DFT results

When rhombohedral K4La3PuO8 (space group R-3m, rhombohedral) is calculated with r2SCAN+U, the total spin moment per formula unit is 0.00 μB.
We ran r2SCAN on orthorhombic CsBeAuS2 (space group Cmme, orthorhombic) and found that its total spin moment per formula unit is 0.00 μB.
We ran HSE06+D3 on triclinic W4H(N2)(N3)23 (space group P1, triclinic) and found that its total spin moment per formula unit is 0.00 μB.
We ran r2SCAN+rVV10 on Ga3AsSe3 (space group Cm) and found that its total spin moment per formula unit is 0.00 μB.
We ran r2SCAN on tetragonal GaP3N6 (space group I-42d, tetragonal) and found that its total spin moment per formula unit is 0.00 μB.
We ran PBEsol on L12 Ni3Fe (space group Pm-3m) and found that its total spin moment per formula unit is 4.72 μB.
We ran r2SCAN on orthorhombic Bi2RuFeO6 (space group Pmm2, orthorhombic) (remark: doubtful; another spin order may be lower) and found that its total spin moment per formula unit is 3.17 μB.
When tetragonal V2MnIr2Ru (space group I4mm, tetragonal) is calculated with vdW-DF (remark: another spin order may be lower), the total spin moment per formula unit is 3.57 μB.
When tetragonal FeI4 (space group I-42m, tetragonal) is calculated with LDA (remark: another spin order may be lower), the total spin moment per formula unit is 4.00 μB.
When S-phase MgCuAl2 is calculated with r2SCAN, the total spin moment per formula unit is 0.00 μB.
When tetragonal GdOs2Si2 (space group I4/mmm, tetragonal) is calculated with r2SCAN, the total spin moment per formula unit is 7.21 μB.
We ran r2SCAN+rVV10 on monoclinic Hg3PClF5 (space group Cm, monoclinic) and found that its total spin moment per formula unit is 0.00 μB.
When CoPd (space group Pmma) is calculated with LDA, the total spin moment per formula unit is 2.19 μB.
We ran r2SCAN on hexagonal copper monoselenide and found that its total spin moment per formula unit is 0.00 μB.
When monoclinic BaPd2Bi2 (space group P21/m, monoclinic) is calculated with r2SCAN, the total spin moment per formula unit is 0.00 μB.
When tetragonal W3MoCu2Co10 (space group P4/mmm, tetragonal) is calculated with r2SCAN (remark: another spin order may be lower), the total spin moment per formula unit is 5.12 μB.
We ran r2SCAN+rVV10 on orthorhombic Nb3SiTe6 (space group Pnma, orthorhombic) (remark: the magnetic order is undecided) and found that its total spin moment per formula unit is 0.39 μB.
When orthorhombic Hf2TaO5N (space group Pca21, orthorhombic) is calculated with HSE06, the total spin moment per formula unit is 0.00 μB.
We ran r2SCAN+U on TlSr2MnO5 (space group Ima2) and found that its total spin moment per formula unit is 0.00 μB.
When orthorhombic dinickel boride (space group Fddd, orthorhombic) is calculated with r2SCAN, the total spin moment per formula unit is 0.00 μB.
When ZrFeSb (space group F-43m) is calculated with PBE, the total spin moment per formula unit is 1.00 μB.
We ran r2SCAN+rVV10 on BaBiO3 (space group Pm-3m) and found that its total spin moment per formula unit is 0.00 μB.
When SrCuP3 (space group P212121) is calculated with r2SCAN, the total spin moment per formula unit is 0.00 μB.
When tetragonal GdZnAsO (space group P4/nmm, tetragonal) is calculated with r2SCAN (remark: other calculations of this phase find no net moment), the total spin moment per formula unit is 7.0 μB.